Simulation summary

At the hybrid DFT (HSE06) level, CaZn(CO3)2 (space group P-4) shows a unit-cell volume of 144.0 Å³, a number of atoms in the cell of 10 and a volume per atom of 14.40 Å³.

At the DFT-PBE level, NbKSe₂ (space group P6₃/mmc, no. 194) shows a cell volume V of 186.1 Å³, a number of atoms in the cell of 8 and a volume per atom of 23.26 Å³.

According to DFT (LDA), K₂SBr₃Cl₃ (space group Fmm2, no. 42) has a unit cell volume (36 atoms) of 902.3 Å³.

According to PET-OMat-S+D3(BJ) (machine-learned potential), GaAl6Sb7 (space group I-4m2) has a conventional cell volume of 814.5 Å³ and a number of formula units Z of 2.